DFT results

## AlBeHgCuTe4 (I-4)
DFT-r2SCAN results
density: 6.03 g/cm³
energy above competing phases: 29 meV/atom
cohesive energy: 2.95 eV/atom

## ordered Mg0.8Zn0.2 (I4/m)
DFT-r2SCAN results
permittivity at 633 nm (ε1): -33
permittivity at 633 nm (ε2): 11

## BaCoAgP (P4/nmm)
DFT-r2SCAN results
magnetic moment: 0.00 μB/atom

## GaAgTe2 (R3m)
MS0 results
density of states within about 0.2 eV of the Fermi level: 0.223 states/eV per atom
mean Fermi velocity: 3.537 10⁵ m/s